Calculated properties

Al$_3$Au$_5$CoZr$_3$ (space group Imm2); r2SCAN+rVV10; density of electronic states g(E) within roughly 0.4 eV on either side of the Fermi level 0.339 states/eV per atom
Ir$_3$Sr$_2$O$_9$ (space group Cmcm); SCAN; ρ 8.29 g/cm^3
Sr3Al3TaSi2O14 (space group P321); r²SCAN; elastic shear modulus 57.2 GPa; elastic modulus (E) 146 GPa; Poisson coefficient 0.28; ρ 4.55 g/cm^3; bulk modulus of elasticity 108 GPa; universal anisotropic index 0.12
P4/ncc Sr3SiO5(110) on Pnma YScO3(110); r2SCAN+rVV10; work of separation 1.62 J m⁻²; smallest cross-interface atomic separation 2.04 angstrom; interface dipole barrier -1.34 eV